Simulation summary

r²SCAN+rVV10 run on trigonal CdRuBr6 (P312, no. 149) finished: formation energy = -0.59 eV per atom
SevenNet-0 (machine-learned potential) run on rhombohedral Mg2Ni3B (R-3m, no. 166) (remark: without LO-TO splitting) finished: maximum zone-center phonon frequency (no LO-TO splitting) = 356 cm-1